Computed values

1. beta-MgCl2 (P-3m1): vdW-DF-cx net magnetization 0.00 μB/atom
2. monoclinic LiGaSi2O6 (Cc): DFT (r2SCAN) calculated density 2.12 g/cc, decomposition energy (negative if stable) 68 meV/atom, cohesion energy 5.74 eV per atom
3. LiPdH2 (P63/mmc): DFT (r2SCAN) calculated density 5.29 g/cc, DOS at the Fermi level 0.098 per eV per atom
4. Ta4VB4 (Immm): DFT (PBE) formation energy -0.74 eV per atom
5. rhombohedral (HF)3(NF3) (R-3): hybrid DFT (HSE06) calculated E_g^dir 9.21 eV
6. vacancy-ordered double perovskite Cs2TeCl6 (Fm-3m): DFT (r2SCAN) total (electronic + ionic) dielectric constant 6.7
7. trigonal Bi2Sn3I6 (bismuth tin iodide) (P-3m1): hybrid DFT (HSE06) calculated E_g^dir 0.61 eV
8. cubic AuIn2 intermetallic (Fm-3m): RPBE electronic DOS in a window of about ±0.2 eV centered on the Fermi energy 0.361 states/eV per atom, ⟨v_F⟩ 11.77 10⁵ m/s